Crystal & Symmetry & Case & Functional & Remark & Result \\
\hline
PtSn4 on InAs(110) & - & - & r2SCAN & - & energy per unit interface area 0.47 J m-2 \\
PtNi & Pmmn & +2% uniaxial strain along [001], other dimensions held & PBEsol & - & average nearest-neighbor distance ⟨dNN⟩ 2.548 Å; minimum first-shell coordination distance d_min of Pt 2.548 Å; distance from platinum to the furthest atom in its first coordination sphere 2.808 Å \\
monoclinic Ga4GeS7 & Pc, No. 7 & - & r2SCAN & - & max. longitudinal piezo coefficient e 0.27 C/m²; maximum d33 over all directions 5.8 pC/N; max. shear d coefficient 7.1 pC/N; magnitude of the hydrostatic piezoelectric coefficient dh 4.5 pC/N; highest longitudinal piezoelectric coefficient g 47.6 mV m/N; maximum thickness-mode electromechanical coupling coefficient k_t² 1.0 % \\
cubic Cs2TlCrF6 & Fm-3m, No. 225 & - & r²SCAN+U & - & electric field gradient (EFG) Vzz at cesium nuclei 0.00 ×10²¹ V/m²; electric field gradient (EFG) Vzz at thallium nuclei 0.00 ×10²¹ V/m²; electric field gradient (EFG) Vzz at chromium nuclei 0.00 ×10²¹ V/m²; electric field gradient (EFG) Vzz at fluorine nuclei 8.02 ×10²¹ V/m²; EFG asymmetry (F) 0.00 \\
a-Al0.8Zn0.2O1.4–gallium nitride interface & - & - & r²SCAN with hybrid band edges & a learned potential made the glass & valence band offset (barrier for holes) 1.34 eV \\
CaF2 & Fm-3m & Cl migration by the vacancy mechanism, fluorite-type, on F's site, paired with a vacancy of F, charge +1 & r2SCAN & - & barrier to long-range migration in three dimensions 0.49 eV; energy at the top of the highest solute-atom jump 0.16 eV \\
Ta2W3Mo2 & R-3m & - & r2SCAN & - & intensity reflection coefficient at 450 nm 53 %; intensity reflection coefficient at 550 nm 56 %; intensity reflection coefficient at 633 nm 59 %; intensity reflection coefficient at 650 nm 60 % \\
perovskite KMgF3 & Pm-3m, No. 221 & sulfur-on-fluorine substitution & r²SCAN with HSE06 band edges & further charges may be stable & ε(-/0) − Ev 5.33 eV; Ec − ε(-/0) 4.28 eV \\